First-principles data

According to r2SCAN+rVV10, Fr2AgInCl6 [Fm-3m] has an electron effective mass for density of states calculations of 0.30 m_0, an effective conduction band density of states (300 K) of 4.1e+18 per cm³, an energy difference between the first and second conduction bands of 3.87 eV, a hole effective mass m_p* of 0.85 m_0, a hole density-of-states effective mass of 5.2 m_0 and an effective density of states in the valence band at 300 K of 2.9e+20 per cm³.
According to r²SCAN, Sr2SnSe3F2 [Pnma] has an electron effective mass for density of states calculations of 0.66 m_0, an effective conduction band density of states (300 K) of 1.3e+19 per cm³, an energy difference between the first and second conduction bands of 0.01 eV, a hole effective mass m_p* of 2.0 m_0, a hole density-of-states effective mass of 4.2 m_0 and an effective density of states in the valence band at 300 K of 2.2e+20 per cm³.
At the r²SCAN level, K2RhS2 [Immm] shows an electron effective mass for density of states calculations of 2.2 m_0, an effective conduction band density of states (300 K) of 8.2e+19 per cm³, an E(next same-spin CB) − E(lowest CB) of 0.16 eV, a hole effective mass m_p* of 2.3 m_0, a hole density-of-states effective mass of 9.4 m_0 and an effective density of states in the valence band at 300 K of 7.2e+20 per cm³.
At the r²SCAN level, LiAg2PSe4 [I-4] shows an electron effective mass for density of states calculations of 0.23 m_0, an effective conduction band density of states (300 K) of 2.7e+18 per cm³, an energy difference between the first and second conduction bands of 0.94 eV, a hole effective mass m_p* of 1.1 m_0, a hole density-of-states effective mass of 2.6 m_0 and an effective density of states in the valence band at 300 K of 1.1e+20 per cm³.
At the r2SCAN+rVV10 level, Rb3Pm2HoTe6 [C2/m] shows an electron effective mass for density of states calculations of 1.3 m_0, an effective conduction band density of states (300 K) of 3.8e+19 per cm³, an energy difference between the first and second conduction bands of 0.20 eV, a hole effective mass m_p* of 0.53 m_0, a hole density-of-states effective mass of 1.0 m_0 and an effective density of states in the valence band at 300 K of 2.7e+19 per cm³.
According to r²SCAN, LiUN2 [I41/amd] has an electron effective mass for density of states calculations of 11 m_0, an effective conduction band density of states (300 K) of 8.7e+20 per cm³, an E(next same-spin CB) − E(lowest CB) of 0.00 eV, a hole effective mass m_p* of 1.6 m_0, a hole density-of-states effective mass of 3.8 m_0 and an effective density of states in the valence band at 300 K of 1.9e+20 per cm³.
According to r2SCAN+rVV10, BaBiAuSe3 [P21/m] has an electron effective mass for density of states calculations of 0.49 m_0, an effective conduction band density of states (300 K) of 8.7e+18 per cm³, an energy difference between the first and second conduction bands of 0.44 eV, a hole effective mass m_p* of 1.1 m_0, a hole density-of-states effective mass of 2.9 m_0 and an effective density of states in the valence band at 300 K of 1.2e+20 per cm³.
At the r2SCAN+rVV10 level, C29H35NO6 [P1] shows an electron effective mass for density of states calculations of 9.9 m_0, an effective conduction band density of states (300 K) of 7.8e+20 per cm³, an energy difference between the first and second conduction bands of 0.50 eV, a hole density-of-states effective mass of 16 m_0, an effective density of states in the valence band at 300 K of 1.7e+21 per cm³ and a splitting of the top two valence bands of 0.91 eV.
According to r2SCAN+U, BeVSi2O6 [C2/c] has an electron effective mass for density of states calculations of 0.52 m_0, an effective conduction band density of states (300 K) of 9.4e+18 per cm³, an E(next same-spin CB) − E(lowest CB) of 0.58 eV, a hole density-of-states effective mass of 22 m_0, an effective density of states in the valence band at 300 K of 2.5e+21 per cm³ and a separation of the two highest valence bands in the VBM spin channel of 0.05 eV.
At the r2SCAN+rVV10 level, C12H16Br2MnN8 [C2/c] shows an electron effective mass for density of states calculations of 3.1 m_0, an effective conduction band density of states (300 K) of 1.4e+20 per cm³, an E(next same-spin CB) − E(lowest CB) of 0.00 eV, an energy offset to the CBM of the other spin channel of 0.64 eV, a hole density-of-states effective mass of 15 m_0 and an effective density of states in the valence band at 300 K of 1.5e+21 per cm³.
At the r2SCAN+U level, InCrMo2O8 [P-3m1] shows an electron effective mass for density of states calculations of 2.8 m_0, an effective conduction band density of states (300 K) of 1.2e+20 per cm³, an E(next same-spin CB) − E(lowest CB) of 0.00 eV, a hole effective mass m_p* of 5.6 m_0, a hole density-of-states effective mass of 5.3 m_0 and an effective density of states in the valence band at 300 K of 3e+20 per cm³.
According to r2SCAN+U, K2MgCoF6 [P4/mmm] has an electron effective mass for density of states calculations of 35 m_0, an effective conduction band density of states (300 K) of 5.2e+21 per cm³, an E(next same-spin CB) − E(lowest CB) of 0.99 eV, a hole effective mass m_p* of 19 m_0, a hole density-of-states effective mass of 16 m_0 and an effective density of states in the valence band at 300 K of 1.6e+21 per cm³.
At the r²SCAN level, YP5O14 [C2/c] shows an electron effective mass for density of states calculations of 0.56 m_0, an effective conduction band density of states (300 K) of 1e+19 per cm³, an energy difference between the first and second conduction bands of 0.55 eV, a hole effective mass m_p* of 8.3 m_0, a hole density-of-states effective mass of 5.6 m_0 and an effective density of states in the valence band at 300 K of 3.3e+20 per cm³.
At the r2SCAN+rVV10 level, C16H22N8O [C2] shows an electron effective mass for density of states calculations of 2.9 m_0, an effective conduction band density of states (300 K) of 1.2e+20 per cm³, an energy difference between the first and second conduction bands of 0.35 eV, a hole effective mass m_p* of 9.0 m_0, a hole density-of-states effective mass of 6.9 m_0 and an effective density of states in the valence band at 300 K of 4.5e+20 per cm³.
At the r2SCAN+U level, NaCoCrF6 [P-31c] shows an electron effective mass for density of states calculations of 38 m_0, an effective conduction band density of states (300 K) of 5.9e+21 per cm³, an E(next same-spin CB) − E(lowest CB) of 0.00 eV, an energy offset to the CBM of the other spin channel of 0.01 eV, a hole density-of-states effective mass of 39 m_0 and an effective density of states in the valence band at 300 K of 6.2e+21 per cm³.
At the r2SCAN+U level, MgIn2CrF6 [I4/mmm] shows an electron effective mass for density of states calculations of 0.35 m_0, an effective conduction band density of states (300 K) of 5.1e+18 per cm³, an E(next same-spin CB) − E(lowest CB) of 1.29 eV, an energy offset to the CBM of the other spin channel of 0.45 eV, a hole effective mass m_p* of 10 m_0 and a hole density-of-states effective mass of 9.5 m_0.